Calculated properties

| Crystal | Symmetry | Case | Functional | Remark | Average electron effective mass [m0] | experiment |
|---|---|---|---|---|---|---|
| MgTaV2O6 | #1 | - | r²SCAN+U | - | 21.00 | - |
| Ga4AlSb5 | #160 | - | r²SCAN+rVV10 | - | 0.05 | - |
| HgZnO2 | #166 | under biaxial strain of -0.8% in the (10-10) plane | optB88-vdW | doubtful: a label or description may not fit the structure that was computed | 0.35 | - |
| Na3Mg2TcO6 | #12 | - | DFT (r2SCAN) | - | 6.60 | - |
| Cd2Zn3Se5 | #119 | under biaxial strain of +1.2% in the (001) plane | r²SCAN+D3(BJ) | - | 0.11 | - |
| Cs2SnZn2Te4 | #12 | - | DFT-PBEsol | doubtful | 0.36 | - |
| Ba2LuO3Cl | P4/nmm | - | WC | - | 0.71 | - |
| ZrS2IBr | #2 | - | r²SCAN+rVV10 | - | 3.50 | - |
| BeSn2F6 | #15 | - | r²SCAN+rVV10 | - | 1.20 | - |
| SbInF6 | R-3 | - | DFT (r2SCAN) | doubtful | 0.62 | - |
| MgZrIrIn | F-43m | - | DFT (LDA) | - | 1.03 | - |
| Bi2MgHfO6 | #14 | - | DFT (r2SCAN) | - | 0.71 | - |
| Hg2MgZnSe4 | #39 | - | DFT (r2SCAN) | - | 0.08 | - |
| InS | Pnnm | +1% uniaxial strain along [001] | TASK | - | 0.58 | unstrained InS (orthorhombic, Pnnm): electron mass 0.4 m_e |
| Sb3InSe2S2Te2 | #8 | - | DFT (LDA) | doubtful | 0.16 | - |
| PbGa2Br4 | #65 | - | r²SCAN+rVV10 | - | 0.37 | - |
| Rb2PdF5 | #123 | - | DFT (r2SCAN) | - | 0.73 | - |
| ZnS2O6F2 | P-3 | - | r²SCAN+rVV10 | - | 0.64 | - |
| Ga4AlBP6 | #156 | - | DFT-PBEsol | - | 0.24 | - |
| NaAg2Br2Cl | Cmc21 | - | r²SCAN+rVV10 | - | 0.35 | - |
| Y2CuO4 | Cmce | - | DFT (r2SCAN) | - | 1.50 | - |
| SrUP2S8 | #135 | - | r²SCAN+rVV10 | - | 25.00 | - |
| Na2MnNp2S6 | C2/m | - | DFT (r2SCAN) | - | 30.00 | - |
| Ga2SeI4 | #139 | - | DFT-PBEsol | - | 0.32 | - |
| Na2Ni(NH3)2(NH2)4 | #87 | - | r²SCAN+rVV10 | - | 0.55 | - |
| AgXeF9 | I4/m | - | r²SCAN+rVV10 | - | 20.00 | - |
| HfZr2S3Se3 | #8 | under biaxial strain of +0.8% in the (001) plane | r²SCAN+D3(BJ) | doubtful | 0.67 | - |
| InAl3SbAs3 | #156 | - | DFT (r2SCAN) | - | 0.12 | - |
| CdAl4As4S | #160 | - | DFT (r2SCAN) | - | 0.34 | - |
| Ta3SCl7 | #8 | - | r²SCAN+rVV10 | - | 3.80 | - |
| KYS2 | P63/mmc | - | DFT-PBEsol | - | 0.57 | - |
| coesite (silica) | #15 | under biaxial strain of +1% in the (100) plane | mBJ | - | 0.53 | SiO2 (amorphous): electron mass 0.5 m_e (film, tunnelling effective mass, thermally grown thin oxide, Fowler-Nordheim tunnelling) |